Simulation summary

Calculations on CuSc3Si3 (C2/m, #12) with r²SCAN yield a conventional cell volume (Z = 4) of 474.9 Å³ and a volume per atom of 16.96 Å³.

Calculations on Ca4GeS5 (I4) with PBEsol yield a conventional cell volume of 439.5 Å³ and a number of atoms in the cell of 20.

Calculations on Cu3Mg9Sr (C2/m, #12) with r²SCAN yield a conventional cell volume of 537.7 Å³, a number of formula units Z of 2 and a volume per atom of 20.68 Å³.

With HSE06, we obtain for Ag8Ga (I4/mmm) a conventional cell volume of 315.3 Å³ and a number of formula units Z of 2.

With PBEsol, we obtain for ordered Ba0.5Sr0.5TiO3 (P4/mmm, #123) a conventional cell volume (10 atoms) of 122.4 Å³ and a volume per atom of 12.24 Å³.

Calculations on Pt2Mo-type Ni2V (Immm, #71) with r²SCAN yield a conventional cell volume of 66.60 Å³, a number of formula units Z of 2 and a volume per atom of 11.10 Å³.

With PBEsol, we obtain for Au4BN2Cl (P4/mmm) a conventional cell volume (Z = 1) of 123.5 Å³.

Calculations on WCr2 (Fmmm, #69) with PBEsol yield a conventional cell volume of 153.1 Å³ and a number of atoms in the cell of 12.

Calculations on FeZnO3 (P-1, #2) with r²SCAN yield a conventional cell volume (10 atoms) of 99.70 Å³.

Calculations on Si6C5Ge (P3m1) with rev-vdW-DF2 yield a conventional cell volume of 148.8 Å³ and a number of atoms in the cell of 12.

With HISS, we obtain for GaAl3P3Bi (R3m, #160) a conventional cell volume (hexagonal axes, Z = 3) of 543.1 Å³.

With AM05, we obtain for Cu3HfS4 (P-43m, #215) a conventional cell volume (Z = 1) of 165.8 Å³.